[r²SCAN] orthorhombic Hf2Rh5Ir (Pbam): 400–700 nm absorption cross section per volume of a sphere in water in the small-particle limit = 12 μm²/μm³, 700–1350 nm absorption cross section per volume of a sphere in water in the small-particle limit = 3.6 μm²/μm³
[r²SCAN] Hf6Al7 (R-3m): 400–700 nm absorption cross section per volume of a sphere in water in the small-particle limit = 13 μm²/μm³, 700–1350 nm absorption cross section per volume of a sphere in water in the small-particle limit = 3.6 μm²/μm³
[r²SCAN] MgGaAl (Pnma): 400–700 nm absorption cross section per volume of a sphere in water in the small-particle limit = 6.0 μm²/μm³, 700–1350 nm absorption cross section per volume of a sphere in water in the small-particle limit = 3.2 μm²/μm³
[r²SCAN] Zr3Rh2PdIn2Al (Amm2): 400–700 nm absorption cross section per volume of a sphere in water in the small-particle limit = 13 μm²/μm³, 700–1350 nm absorption cross section per volume of a sphere in water in the small-particle limit = 4.0 μm²/μm³
[r²SCAN] orthorhombic Sc3Si5 (Fdd2): 400–700 nm absorption cross section per volume of a sphere in water in the small-particle limit = 12 μm²/μm³, 700–1350 nm absorption cross section per volume of a sphere in water in the small-particle limit = 4.4 μm²/μm³
[r²SCAN] RhSbTe (P21/c): 400–700 nm absorption cross section per volume of a sphere in water in the small-particle limit = 7.9 μm²/μm³, 700–1350 nm absorption cross section per volume of a sphere in water in the small-particle limit = 1.6 μm²/μm³
[r²SCAN] orthorhombic La3Pd4P4 (Immm): 400–700 nm absorption cross section per volume of a sphere in water in the small-particle limit = 14 μm²/μm³, 700–1350 nm absorption cross section per volume of a sphere in water in the small-particle limit = 7.1 μm²/μm³
[r²SCAN] Zr2Pd2P3 (C2/m): 400–700 nm absorption cross section per volume of a sphere in water in the small-particle limit = 14 μm²/μm³, 700–1350 nm absorption cross section per volume of a sphere in water in the small-particle limit = 4.9 μm²/μm³
[r²SCAN] Ru4Al3Ge (Pmmm): 400–700 nm absorption cross section per volume of a sphere in water in the small-particle limit = 17 μm²/μm³, 700–1350 nm absorption cross section per volume of a sphere in water in the small-particle limit = 11 μm²/μm³
[r²SCAN] orthorhombic La3Ag4Sn2Ge2 (Immm): 400–700 nm absorption cross section per volume of a sphere in water in the small-particle limit = 13 μm²/μm³, 700–1350 nm absorption cross section per volume of a sphere in water in the small-particle limit = 4.7 μm²/μm³
[r²SCAN] trigonal Mo2Al (P-3m1): 400–700 nm absorption cross section per volume of a sphere in water in the small-particle limit = 8.2 μm²/μm³, 700–1350 nm absorption cross section per volume of a sphere in water in the small-particle limit = 5.7 μm²/μm³
[r²SCAN] orthorhombic HfTa2P (Cmcm): 400–700 nm absorption cross section per volume of a sphere in water in the small-particle limit = 12 μm²/μm³, 700–1350 nm absorption cross section per volume of a sphere in water in the small-particle limit = 4.5 μm²/μm³
[r²SCAN] orthorhombic Y3Pd2Zn9 (Immm): 400–700 nm absorption cross section per volume of a sphere in water in the small-particle limit = 24 μm²/μm³, 700–1350 nm absorption cross section per volume of a sphere in water in the small-particle limit = 3.8 μm²/μm³
[r²SCAN] hexagonal Ca2Pt6Si3 (P-62m): 400–700 nm absorption cross section per volume of a sphere in water in the small-particle limit = 15 μm²/μm³, 700–1350 nm absorption cross section per volume of a sphere in water in the small-particle limit = 5.9 μm²/μm³
[r²SCAN] orthorhombic CaLaGa4 (Immm): 400–700 nm absorption cross section per volume of a sphere in water in the small-particle limit = 16 μm²/μm³, 700–1350 nm absorption cross section per volume of a sphere in water in the small-particle limit = 5.3 μm²/μm³
[r²SCAN] monoclinic Pt3AlSi5 (C2/c): 400–700 nm absorption cross section per volume of a sphere in water in the small-particle limit = 18 μm²/μm³, 700–1350 nm absorption cross section per volume of a sphere in water in the small-particle limit = 8.4 μm²/μm³